Simulation summary

r²SCAN+U run on nickel ultraphosphate [P2₁/c] finished: effective density of valence states at 300 K = 3.8e+20 per cm³, distance to the next valence band of its spin = 0.00 eV, distance to the valence top of the other spin = 0.29 eV
DFT (r2SCAN) run on Rb₄NaPu₃O₁₂ [Im-3m] finished: effective density of valence states at 300 K = 1.6e+20 per cm³, distance to the next valence band of its spin = 0.08 eV, distance to the valence top of the other spin = 0.90 eV
r²SCAN+rVV10 run on LiPuCl₅ [C2/c] finished: effective density of valence states at 300 K = 2.1e+20 per cm³, distance to the next valence band of its spin = 0.00 eV, distance to the valence top of the other spin = 0.65 eV
DFT (r2SCAN) run on Na₄DyPu₃S₈ [R-3m] finished: effective density of valence states at 300 K = 1.7e+21 per cm³, distance to the next valence band of its spin = 0.00 eV, distance to the valence top of the other spin = 1.79 eV
r²SCAN+U run on Li₂VO₂F₂ [Cm] finished: effective density of valence states at 300 K = 3.5e+20 per cm³, distance to the next valence band of its spin = 0.23 eV, distance to the valence top of the other spin = 2.26 eV
r²SCAN+U run on Li₄Nb₃V₃Sb₂O₁₆ [Cm] finished: effective density of valence states at 300 K = 1.1e+21 per cm³, distance to the next valence band of its spin = 0.18 eV, distance to the valence top of the other spin = 0.01 eV
DFT (r2SCAN) run on Ba₂PuNbO₆ [C2/m] finished: effective density of valence states at 300 K = 7.8e+20 per cm³, distance to the next valence band of its spin = 0.00 eV
r²SCAN+rVV10 run on Tl₂BaPuCl₈ [P2/m] finished: effective density of valence states at 300 K = 2e+19 per cm³, distance to the next valence band of its spin = 0.30 eV, distance to the valence top of the other spin = 0.03 eV
r²SCAN+U run on Sr₂Cr₃O₈ [P-1] finished: effective density of valence states at 300 K = 1.6e+20 per cm³, distance to the next valence band of its spin = 0.11 eV, distance to the valence top of the other spin = 1.15 eV
r²SCAN+rVV10 run on Ba₂AlTiTe₅ [Cmc2₁] finished: effective density of valence states at 300 K = 3.7e+20 per cm³, distance to the next valence band of its spin = 0.00 eV, distance to the valence top of the other spin = 0.40 eV
r²SCAN+U run on Fe₆Ti₄O₁₅ [P-1] finished: effective density of valence states at 300 K = 4.3e+20 per cm³, distance to the next valence band of its spin = 0.00 eV, distance to the valence top of the other spin = 1.08 eV
r²SCAN+rVV10 run on Gd(SH)₂Cl [P2₁/m] finished: effective density of valence states at 300 K = 2.4e+19 per cm³, distance to the next valence band of its spin = 0.32 eV, distance to the valence top of the other spin = 0.01 eV
r²SCAN+rVV10 run on C₈H₈Cl₂CoN₄S₂ [C2/c] finished: effective density of valence states at 300 K = 8.5e+20 per cm³, distance to the next valence band of its spin = 0.00 eV, distance to the valence top of the other spin = 0.37 eV
DFT (r2SCAN) run on AlMo₄S₈ [R3m] finished: effective density of valence states at 300 K = 2.9e+20 per cm³, distance to the next valence band of its spin = 0.03 eV, distance to the valence top of the other spin = 0.09 eV
r²SCAN+U+rVV10 run on Cs3FeBr5 [I4/mcm] finished: effective density of valence states at 300 K = 3.1e+20 per cm³, distance to the next valence band of its spin = 0.00 eV, distance to the valence top of the other spin = 0.46 eV
DFT (r2SCAN) run on CdAmTiSbO7 [Imma] finished: effective density of valence states at 300 K = 3e+20 per cm³, distance to the next valence band of its spin = 0.12 eV, distance to the valence top of the other spin = 2.59 eV
r²SCAN+U+rVV10 run on C₁₂H₁₆I₃KMnO₁₅ [P1] finished: effective density of valence states at 300 K = 2e+20 per cm³, distance to the next valence band of its spin = 0.38 eV, distance to the valence top of the other spin = 0.00 eV
r²SCAN+U+rVV10 run on RbCo2CrCl8 [R-3] finished: effective density of valence states at 300 K = 5.1e+20 per cm³, distance to the next valence band of its spin = 0.00 eV, distance to the valence top of the other spin = 0.08 eV
r²SCAN+rVV10 run on Cs₂FeMoS₄ [Fddd] finished: effective density of valence states at 300 K = 6.2e+19 per cm³, distance to the next valence band of its spin = 0.00 eV, distance to the valence top of the other spin = 1.50 eV
r²SCAN+rVV10 run on InPu₂Cl₆ [P-31m] finished: effective density of valence states at 300 K = 1.1e+21 per cm³, distance to the next valence band of its spin = 0.33 eV, distance to the valence top of the other spin = 2.48 eV
r²SCAN+rVV10 run on Ra₂US₆ [P4₂/nmc] finished: effective density of valence states at 300 K = 1.5e+20 per cm³, distance to the next valence band of its spin = 0.00 eV, distance to the valence top of the other spin = 0.95 eV
DFT (r2SCAN) run on Rb₂CeCuF₈ [P-1] finished: effective density of valence states at 300 K = 8.3e+20 per cm³, distance to the next valence band of its spin = 0.07 eV, distance to the valence top of the other spin = 0.03 eV
r²SCAN+U run on SrWF₆ [R-3] finished: effective density of valence states at 300 K = 1.1e+21 per cm³, distance to the next valence band of its spin = 0.00 eV
r²SCAN+U run on Rb₂SrV₃F₁₂ [C2/m] finished: effective density of valence states at 300 K = 3.5e+20 per cm³, distance to the next valence band of its spin = 0.11 eV
DFT (r2SCAN) run on LiEu2Al(CN2)4 [C2/c] finished: effective density of valence states at 300 K = 2.3e+21 per cm³, distance to the next valence band of its spin = 0.00 eV
r²SCAN+U+rVV10 run on NaTlV₂Cl₈ [R-3] finished: effective density of valence states at 300 K = 9e+20 per cm³, distance to the next valence band of its spin = 0.00 eV, distance to the valence top of the other spin = 1.65 eV
r²SCAN+U+rVV10 run on RbTiSnCl₆ [C2] finished: effective density of valence states at 300 K = 3.7e+20 per cm³, distance to the next valence band of its spin = 0.59 eV, distance to the valence top of the other spin = 0.59 eV
r²SCAN+U run on Mg2Ti4O9 [P-3c1] finished: effective density of valence states at 300 K = 2.6e+20 per cm³, distance to the next valence band of its spin = 0.00 eV
r²SCAN+U run on LiCaVF₆ [P312] finished: effective density of valence states at 300 K = 2.5e+21 per cm³, distance to the next valence band of its spin = 0.00 eV
DFT (r2SCAN) run on EuBi(PO₄)₂ [I-4m2] finished: effective density of valence states at 300 K = 2.5e+19 per cm³, distance to the next valence band of its spin = 0.21 eV, distance to the valence top of the other spin = 0.16 eV
r²SCAN+U run on MgCrF₆ [R-3] finished: effective density of valence states at 300 K = 1.6e+21 per cm³, distance to the next valence band of its spin = 0.00 eV, distance to the valence top of the other spin = 1.57 eV
r²SCAN+U run on CaV₃O(PO₄)₃ [P2₁] finished: effective density of valence states at 300 K = 3.6e+20 per cm³, distance to the next valence band of its spin = 0.13 eV, distance to the valence top of the other spin = 2.09 eV